First-principles data

1. D019 MoCo3: PBEsol+DMFT largest long-lived d-shell local moment in the paramagnetic state 0.264 Bohr magnetons, largest instantaneous d-shell moment m_inst 1.772 Bohr magnetons